Computed values

| crystal | space group | method | result | measured |
|---|---|---|---|---|
| cubic Cs3Sb | Fm-3m | r²SCAN+rVV10 | mass per unit volume 4.61 g/cm³; formation energy with respect to competing phases 5 meV/atom; cohesive energy per atom 1.86 eV atom⁻¹ | density 4.4 g/cm³ (cubic) |
| trigonal Rb₂PtCd | P3̄m1, #164 | r2SCAN meta-GGA | mass per unit volume 5.18 g/cm³; formation energy with respect to competing phases 66 meV/atom; cohesive energy per atom 2.20 eV atom⁻¹; density of states at the Fermi level 0.26 per eV per atom | - |
| orthorhombic KMnMoF₆ | Pmmm, #47 | r²SCAN+U | mass per unit volume 3.47 g/cm³; formation energy with respect to competing phases 9 meV/atom | - |
| triclinic (HF)₃(NF₃) | P1, #1 | r²SCAN+D3 | mass per unit volume 1.86 g/cm³; formation energy with respect to competing phases 16 meV/atom | - |
| rhombohedral InTeI | R3m, #160 | r²SCAN+rVV10 | mass per unit volume 5.19 g/cm³; formation energy with respect to competing phases 21 meV/atom; cohesive energy per atom 2.71 eV atom⁻¹ | InTeI (monoclinic, P21/c): density 5.07 g/cm³ (experimental density, not X-ray) |
| rhombohedral LuBiO₂Cl₂ | R3m, #160 | r²SCAN+rVV10 | mass per unit volume 6.84 g/cm³; formation energy with respect to competing phases 102 meV/atom; cohesive energy per atom 4.92 eV atom⁻¹ | - |
| rhombohedral Na₂Cu₂S₂Br | R3̄m, #166 | r²SCAN+rVV10 | mass per unit volume 3.99 g/cm³; formation energy with respect to competing phases 21 meV/atom; cohesive energy per atom 3.55 eV atom⁻¹; density of states at the Fermi level 0.55 per eV per atom | - |
| triclinic LuZrF₇ | P1̄, #2 | r2SCAN meta-GGA | mass per unit volume 5.15 g/cm³; cohesive energy per atom 5.96 eV atom⁻¹ | - |
| trigonal K₂Pd₅Se₆ | P3̄m1, #164 | r2SCAN meta-GGA | mass per unit volume 6.17 g/cm³; formation energy with respect to competing phases 92 meV/atom; cohesive energy per atom 3.46 eV atom⁻¹; density of states at the Fermi level 0.22 per eV per atom | - |
| orthorhombic RhNbO₄ | Imma, #74 | r2SCAN meta-GGA | mass per unit volume 6.58 g/cm³; cohesive energy per atom 5.92 eV atom⁻¹ | - |
| RbCaO3(O2)2 | Pm | r2SCAN meta-GGA | mass per unit volume 2.79 g/cm³; cohesive energy per atom 3.48 eV atom⁻¹ | - |
| monoclinic Rb₂CrVCl₆ | C2/m, #12 | r²SCAN+U+rVV10 | mass per unit volume 3.17 g/cm³; formation energy with respect to competing phases 3 meV/atom | - |
| orthorhombic KInSn₂ | Cmcm, #63 | r2SCAN meta-GGA | mass per unit volume 4.79 g/cm³; formation energy with respect to competing phases 93 meV/atom; cohesive energy per atom 2.61 eV atom⁻¹; density of states at the Fermi level 0.28 per eV per atom | - |
| rhombohedral Pb₆Cu₂Sn₂Se₉ | R3̄m, #166 | r2SCAN meta-GGA | mass per unit volume 7.56 g/cm³; formation energy with respect to competing phases 46 meV/atom; cohesive energy per atom 3.35 eV atom⁻¹ | - |
| K6CdTe4 | P63mc | r2SCAN meta-GGA | mass per unit volume 3.19 g/cm³; formation energy with respect to competing phases -24 meV/atom; cohesive energy per atom 2.56 eV atom⁻¹ | - |
| rhombohedral scandium oxide | R3̄c, #167 | r²SCAN+D4 | mass per unit volume 3.95 g/cm³; formation energy with respect to competing phases 36 meV/atom | Sc2O3 (Ia-3): density 3.88 g/cm³ |